Calculated properties

We ran DFT-r2SCAN on the (20-1) facet of TaAs2 in #12 (terminated by As over As and Ta) and found that its work function Φ is 5.10 eV. When the (110) surface of PtCu2Be9 in P-4m2 is calculated with DFT-r2SCAN, the work function Φ is 4.74 eV. When the (103) surface of Hf2Zn in I4/mmm (ending in Hf2Zn over Hf2Zn) is calculated with DFT-r2SCAN, the work function Φ is 4.36 eV. We ran r2SCAN+rVV10 on the (0001) surface of La2Th3 in R-3m and found that its work function Φ is 3.46 eV. When the (001) facet of AgTiNS in #59 is calculated with DFT-r2SCAN, the work function Φ is 3.98 eV. When the (130) surface of Zr3GaO in Cmcm is calculated with DFT-r2SCAN, the work function Φ is 3.76 eV. When the (0001) facet of Ta2CSe2 in #164 (terminated by Se over Ta) is calculated with r2SCAN+rVV10, the work function Φ is 5.06 eV. We ran DFT-r2SCAN on the (20-21) facet of YPd2Al3 in #191 and found that its work function Φ is 4.07 eV. When the (010) surface of AuGeTe in Pmn21 is calculated with r2SCAN+D4, the work function Φ is 4.72 eV. We ran r2SCAN+rVV10 on the (211) facet of La3Pt3Bi4 in #220 (terminated by Pt over Bi) and found that its work function Φ is 3.87 eV. As measured, Mo2C (phase not stated) has a work function of 4.74 eV. When the (210) facet of Mo2C in #58 is calculated with DFT-r2SCAN, the work function Φ is 4.58 eV. When the (110) facet of NbFeCoGa in #216 is calculated with DFT-r2SCAN, the work function Φ is 4.51 eV.